Task: estimate the rVV10 result for Ta4TiSSe9 (space group R3m).
Answer: cell volume V (hexagonal axes) 1016 Å³ and number of formula units Z 3

Task: estimate the LDA result for RbNa5H6 (space group P-62m).
Answer: cell volume V 178.5 Å³ and number of formula units Z 1

Task: estimate the PBEsol result for Ta2Al3Si (space group Fmmm).
Answer: cell volume V (24 atoms) 476.5 Å³

Task: estimate the HSEsol result for Rb2PdCl5 (space group I4/mmm).
Answer: cell volume V (32 atoms) 949.4 Å³